Simulation summary

| Crystal | Space group | System | Functional | Result |
|---|---|---|---|---|
| (101)-oriented BaAgSF surface | P4/nmm | top layer S, then AgF | r²SCAN | outward relaxation of surface S atoms relative to the slab center -0.15 Å |
| (10-10)-oriented copper(I) thiocyanate surface | P6_3mc | top layer CuSCN, then CuSCN | r²SCAN | outward relaxation of surface Cu atoms relative to the slab center -0.69 Å; outward relaxation of surface C atoms relative to the slab center -0.12 Å; outward relaxation of surface N atoms relative to the slab center -0.25 Å; outward relaxation of surface S atoms relative to the slab center 0.09 Å |